DFT results

Crystal & Space group & Theory & Remark & Result \\
\hline
AgCd & No. 123 & AM05 & - & volume of the conventional unit cell 36.39 Å³; number of atoms in the cell 2 \\
C$_6$H$_6$BrNO$_2$ & No. 14 & r2SCAN+rVV10 & - & volume of the conventional unit cell 679.0 Å³; number of formula units Z 4 \\
Cr$_3$C$_2$ & No. 63 & GGA-PBEsol & - & volume of the conventional unit cell 173.6 Å³; number of formula units Z 4 \\
LaInN2 & P4/mmm & r²SCAN & - & volume of the conventional unit cell 64.05 Å³; number of atoms in the cell 4 \\
SbNTe & P21/c & optB88-vdW & doubtful: the cell isn't fully relaxed & volume of the conventional unit cell 414.8 Å³; number of formula units Z 4; volume per atom 34.57 Å³ \\
TiNbCN & No. 156 & GGA-PBEsol & - & volume of the conventional unit cell (Z = 1) 42.03 Å³ \\
PdIrO$_4$ & No. 10 & r²SCAN & - & volume of the conventional unit cell 64.14 Å³; number of atoms in the cell 6 \\
YZr$_2$N$_3$ & No. 139 & r²SCAN & - & volume of the conventional unit cell 153.8 Å³; number of atoms in the cell 12 \\
PtNiB₂ & Pmn2₁, #31 & r2SCAN+rVV10 & - & volume of the conventional unit cell (Z = 2) 76.84 Å³ \\
Y$_2$ZnAl & No. 123 & optB88-vdW & - & volume of the conventional unit cell 91.86 Å³; number of formula units Z 1; volume per atom 22.96 Å³ \\
BaSrPb$_2$Te$_4$ & No. 10 & HSE & - & volume of the conventional unit cell 301.6 Å³; number of formula units Z 1; volume per atom 37.70 Å³ \\
WPd3In2 & P4/mmm & r²SCAN & - & volume of the conventional unit cell 99.33 Å³; number of formula units Z 1 \\
K2NaSb & P63/mmc & r2SCAN+rVV10 & - & volume of the conventional unit cell 294.6 Å³; number of formula units Z 2; volume per atom 36.83 Å³ \\
PdAuAl2 & P-3m1 & r²SCAN & - & volume of the conventional unit cell 69.63 Å³; number of atoms in the cell 4 \\
Hf$_2$ZrW$_3$N$_6$ & No. 189 & LDA & - & volume of the conventional unit cell 128.0 Å³; number of formula units Z 1 \\
CsC$_8$ & No. 191 & PET-OMat-S (machine-learned potential) & - & volume of the conventional unit cell (9 atoms) 133.3 Å³ \\
Hf$_3$ZrN$_4$ & No. 8 & GGA-PBE & - & volume of the conventional unit cell 189.9 Å³; number of atoms in the cell 16 \\
Se$_3$I$_2$Br$_2$ & No. 12 & r2SCAN+rVV10 & - & volume of the conventional unit cell 971.3 Å³; number of formula units Z 4 \\
CaReO3 & Pnma & GGA-PBEsol & - & volume of the conventional unit cell (Z = 4) 229.0 Å³ \\
Nb$_{10}$C$_7$ & No. 12 & r²SCAN & - & volume of the conventional unit cell 442.3 Å³; number of atoms in the cell 34; volume per atom 13.01 Å³ \\
V3WRu2 & P4/mmm & GGA-PBEsol & - & volume of the conventional unit cell (Z = 1) 80.93 Å³; volume per atom 13.49 Å³ \\
TiTaCo$_6$ & No. 123 & LDA & - & volume of the conventional unit cell (8 atoms) 87.64 Å³; volume per atom 10.95 Å³ \\
Cd$_2$Zn$_2$S$_3$Se & No. 156 & PET-MAD-S 1.6 (machine-learned potential) & - & volume of the conventional unit cell 185.5 Å³; number of formula units Z 1 \\
NaCuO$_2$ & No. 12 & r²SCAN & - & volume of the conventional unit cell 91.12 Å³; number of atoms in the cell 8 \\
Th5SiBi3 & P63/mcm & r2SCAN+rVV10 & - & volume of the conventional unit cell 527.0 Å³; number of atoms in the cell 18 \\
LiScSi$_2$O$_6$ pyroxene & No. 15 & MACE-MPA-0 (machine-learned potential) & - & volume of the conventional unit cell 458.2 Å³; number of formula units Z 4 \\
Sn$_2$Si$_3$C$_3$ & No. 6 & PET-OMat-S (machine-learned potential) & - & volume of the conventional unit cell (Z = 1) 122.1 Å³ \\
MnRh$_4$Al$_3$ & No. 229 & GGA-PBE & - & volume of the conventional unit cell (16 atoms) 218.1 Å³ \\
Mg$_3$InB & No. 221 & r²SCAN & - & volume of the conventional unit cell 98.50 Å³; number of atoms in the cell 5; volume per atom 19.70 Å³ \\
Sn$_4$SeS$_3$ & No. 8 & rVV10 & - & volume of the conventional unit cell 423.0 Å³; number of atoms in the cell 16 \\
trigonal HfMo2O8 & P-3m1 & HSE & - & volume of the conventional unit cell 193.8 Å³; number of atoms in the cell 11 \\
SiH4 & C2/c & rev-vdW-DF2 & doubtful: two programs disagree under rev-vdW-DF2 & volume of the conventional unit cell (20 atoms) 250.7 Å³ \\